With r²SCAN, we obtain for Er4Ir7Ge6 [Im-3m] an EFG asymmetry (Ge) of 0.00.

Calculations on tetragonal Y5Cu2Sn [I4/mcm] with r²SCAN yield an EFG asymmetry (Sn) of 0.00.

Calculations on Hf3Ir2PdAl3 [P-62m] with r²SCAN yield an EFG asymmetry (Hf) of 0.02, a palladium electric field gradient (V_zz) of 9.33 ×10²¹ V/m² and an EFG asymmetry (Pd) of 0.00.

Calculations on rhombohedral MoPd2Au [R3m] with r²SCAN yield an EFG asymmetry (Mo) of 0.00.

With r²SCAN, we obtain for tetragonal MgMnRh2 [P4/mmm] an EFG asymmetry (Rh) of 0.98.

Calculations on Ba6IrN [C2/m] with r2SCAN+rVV10 yield an EFG asymmetry (N) of 0.67.

Calculations on tetragonal AgCuHgGeS4 [I-4] with r²SCAN yield an EFG asymmetry (Ag) of 0.00, a copper electric field gradient (V_zz) of -2.01 ×10²¹ V/m², an EFG asymmetry (Cu) of 0.00, an absolute value of eQV_zz/h at the copper nucleus of 10.7 MHz and a highest zero-field quadrupole resonance frequency of the Cu nuclei of 5.34 MHz.

With r²SCAN, we obtain for LiAgRhF6 [P-31c] an EFG asymmetry (F) of 0.45.

Calculations on rhombohedral SrNi2RhGa4 [R-3m] with r²SCAN yield an EFG asymmetry (Rh) of 0.00.

Calculations on cubic Sr2VH6 [Fm-3m] with r²SCAN yield an EFG asymmetry (H) of 0.00, an absolute value of eQV_zz/h at the hydrogen nucleus of 0.030 MHz and a highest zero-field quadrupole resonance frequency of the H nuclei of 0.023 MHz.